First-principles data

## BaInAs (space group P4/nmm)
r²SCAN+rVV10 results
unit cell volume: 206.8 Å³
number of formula units Z: 2

## TaVN (space group P4/nmm, tetragonal)
PET-OMat-S (machine-learned potential) results
unit-cell volume (Z = 2): 70.54 Å³